Calculated properties

Crystal	Theory	Remark	Result
cubic Cr(111)/hexagonal Zn(0001) interface	r2SCAN+rVV10	-	work of interfacial separation 3.25 J m-2; shortest nearest-neighbour distance across the interface 2.49 Å; contact potential difference Φ(Cr) − Φ(Zn) -0.603 eV
trigonal Ti₂O(0001)/tetragonal ZrSiSe(001) interface	r2SCAN+rVV10	-	work of interfacial separation 2.82 J m-2; shortest nearest-neighbour distance across the interface 2.50 Å; contact potential difference Φ(Ti₂O) − Φ(ZrSiSe) -0.264 eV
trigonal SiTe₂(011̄1)/cubic TaN(100) interface, lattice match 2	r2SCAN+rVV10	-	work of interfacial separation 1.69 J m-2; shortest nearest-neighbour distance across the interface 2.61 Å; contact potential difference Φ(SiTe₂) − Φ(TaN) 1.84 eV
Tl(0001) on LaAlO3(10−14) (rhombohedral perovskite structure)	r2SCAN+rVV10	this method failed a lab check: a work of adhesion's change between two substrates	work of separation (WoS) 0.51 J m-2; Wad (capped at 2γ_metal) 0.51 J m-2; wetting angle 85 degrees
cubic TmAu(111)/cubic RuSe₂(100) interface	r2SCAN+rVV10	this method failed a lab check: work of separation	work of interfacial separation 2.71 J m-2
hexagonal YSi₂(101̄0)/cubic RuSi(110) interface	r2SCAN+rVV10	this method failed a lab check: work of separation	work of interfacial separation 2.93 J m-2
Fm-3m Pt(111) on P6222 TaGe2(10-10), fit 4	r2SCAN+rVV10	-	work of interfacial separation 3.98 J m-2; shortest nearest-neighbour distance across the interface 2.41 Å; contact potential difference Φ(Pt) − Φ(TaGe₂) 1.85 eV
Pm-3m NdCd(110) on Pnma SrTa2O6(001)	r2SCAN+rVV10	this method failed a lab check: work of separation	work of interfacial separation 1.46 J m-2
P4/mbm Nb3B2(110) on Fm-3m PtIn2(110)	r2SCAN+rVV10	-	work of interfacial separation 3.32 J m-2; shortest nearest-neighbour distance across the interface 2.71 Å; contact potential difference Φ(Nb₃B₂) − Φ(PtIn₂) 0.292 eV
Im-3m Cr(100) on Cmcm HfSi2(010)	r2SCAN+rVV10	-	work of interfacial separation 3.57 J m-2; shortest nearest-neighbour distance across the interface 2.39 Å; contact potential difference Φ(Cr) − Φ(HfSi₂) -1.60 eV
trigonal CaMg₂Sb₂(0001)/rhombohedral GaF₃(011̄2) interface, lattice match 2	r2SCAN+rVV10	-	work of interfacial separation 0.750 J m-2; shortest nearest-neighbour distance across the interface 1.93 Å; interfacial dipole -2.35 eV
P63/mmc GaS(0001) on Pnnm FeP2(010)	r2SCAN+rVV10	-	work of interfacial separation 0.26 J m-2; shortest nearest-neighbour distance across the interface 3.35 Å; interfacial dipole -0.10 eV
hexagonal TlInS₂(101̄0)/orthorhombic Ba₃GeO(010) interface	r2SCAN+rVV10	-	work of interfacial separation 1.12 J m-2; shortest nearest-neighbour distance across the interface 2.14 Å; interfacial dipole 1.75 eV
Sc(0001) on YB6(111) (calcium hexaboride structure)	r2SCAN+rVV10	this method failed its lab check	work of separation (WoS) 3.04 J m-2; Wad (capped at 2γ_metal) 3.00 J m-2; wetting angle 0 degrees
hexagonal NbSe₂(0001)/orthorhombic Ag₃Sn(100) interface	r2SCAN+rVV10	-	work of interfacial separation 0.933 J m-2; shortest nearest-neighbour distance across the interface 2.74 Å; contact potential difference Φ(NbSe₂) − Φ(Ag₃Sn) 1.24 eV
P42/mnm RuO2(100) on Pnma YF3(010)	r2SCAN+rVV10	this method failed a lab check: work of separation	work of interfacial separation 1.65 J m-2
tetragonal FeNi(101)/rhombohedral Cs₂O(0001) interface	r2SCAN+rVV10	this method failed a lab check: work of separation	work of interfacial separation 0.67 J m-2
cubic Ni₃Si(100)/cubic TaN(100) interface	r2SCAN+rVV10	-	work of interfacial separation 3.55 J m-2; shortest nearest-neighbour distance across the interface 2.08 Å; contact potential difference Φ(Ni₃Si) − Φ(TaN) 1.87 eV
Pt₃Sn(111) on top of Ga₂O₃(0001) (corundum type)	r2SCAN+rVV10	this method failed a lab check: a work of adhesion's change between two substrates	work of separation (WoS) 1.28 J m-2; Wad (capped at 2γ_metal) 1.28 J m-2; wetting angle 104 degrees
cubic Ag(100)/tetragonal CaHCl(001) interface	r2SCAN+rVV10	this method failed a lab check: work of separation	work of interfacial separation 0.356 J m-2
TaN(101̄0) [P6̄m2]/monoclinic As₂Se₃(010) interface	r2SCAN+rVV10	this method failed a lab check: work of separation	work of interfacial separation 0.44 J m-2
cubic ZrRh₃(100)/cubic BaO(100) interface, lattice match 2	r2SCAN+rVV10	this method failed a lab check: work of separation	work of interfacial separation 1.09 J m-2
P4/nmm PrOCl(001) on P42/mnm SnO2(110)	r2SCAN+rVV10	-	work of interfacial separation 0.580 J m-2; shortest nearest-neighbour distance across the interface 2.62 Å; interfacial dipole -0.757 eV
hexagonal LaSeF(0001)/cubic ZrO₂(111) interface	r2SCAN+rVV10	-	work of interfacial separation 0.71 J m-2; shortest nearest-neighbour distance across the interface 2.02 Å; interfacial dipole -0.39 eV
cubic TiRu(110)/cubic NaF(100) interface, lattice match 2	r2SCAN+rVV10	this method failed a lab check: work of separation	work of interfacial separation 0.672 J m-2
Tl(0001) on top of rock salt-structured HfC(001)	r2SCAN+rVV10	-	work of separation (WoS) 1.09 J m-2; Wad (capped at 2γ_metal) 0.938 J m-2; wetting angle 0 degrees; interfacial distance 2.77 Å
Pnma TiSi(001) on Pmc21 InGaN2(010) [wurtzite (10-10)]	r2SCAN+rVV10	this method failed a lab check: work of separation	work of interfacial separation 2.23 J m-2
tetragonal Mo₃B₂(100)/orthorhombic AgCu₂PS₄(110) interface	r2SCAN+rVV10	this method failed a lab check: work of separation	work of interfacial separation 2.46 J m-2
P63/mmc Hf(10-10) on Fm-3m ScS(100)	r2SCAN+rVV10	-	work of interfacial separation 2.07 J m-2; shortest nearest-neighbour distance across the interface 2.53 Å; contact potential difference Φ(Hf) − Φ(ScS) 1.24 eV
Cu(001) on top of Ti-terminated aluminium diboride-structured TiB₂(0001)	r2SCAN+rVV10	-	work of separation (WoS) 4.48 J m-2; Wad (capped at 2γ_metal) 4.04 J m-2; wetting angle 0 degrees; interfacial distance 2.10 Å
Pm-3m HoHg(111) on I4/mcm Hf2Ge(112)	r2SCAN+rVV10	-	work of interfacial separation 3.15 J m-2; shortest nearest-neighbour distance across the interface 2.74 Å; contact potential difference Φ(HoHg) − Φ(Hf₂Ge) -0.871 eV
cubic RbCl(100)/monoclinic GdNbO₄(010) interface, lattice match 2	r2SCAN+rVV10	-	work of interfacial separation 0.330 J m-2; shortest nearest-neighbour distance across the interface 2.79 Å; interfacial dipole -1.25 eV